* Cu₅Sn₂S₇ (#9), Sn-119 Moessbauer spectrometry: r2SCAN ⟨δ⟩ relative to CaSnO₃ or SnO₂ 1.70 mm/s
* Y2RhSn2 (C2/m), 119Sn Mössbauer spectrum: r2SCAN ⟨δ⟩ relative to CaSnO₃ or SnO₂ 1.76 mm/s
* YCoSn₂ (#71), Sn-119 Moessbauer spectrometry: r2SCAN ⟨δ⟩ relative to CaSnO₃ or SnO₂ 1.86 mm/s
* CaRh₂Sn₂ (#129), Sn-119 Moessbauer spectrometry: r2SCAN ⟨δ⟩ relative to CaSnO₃ or SnO₂ 1.68 mm/s
* Ir₅In₂Sn₅ (#107), Sn-119 Moessbauer spectrometry: r2SCAN ⟨δ⟩ relative to CaSnO₃ or SnO₂ 1.68 mm/s